Calculated properties

r2SCAN + SOC run on orthorhombic K(NH₃)₂NH₂ (C222₁, #20), positive charge carriers (holes) (remark: The holes are so heavy that they may hop rather than move in bands, which the calculation assumes) finished: S at carrier concentration 1e+18 cm⁻³ and T = 300 K = 757 uV/K, S at carrier concentration 1e+19 cm⁻³ and T = 300 K = 558 uV/K, S at carrier concentration 1e+20 cm⁻³ and T = 300 K = 360 uV/K, S at carrier concentration 1e+21 cm⁻³ and T = 300 K = 163 uV/K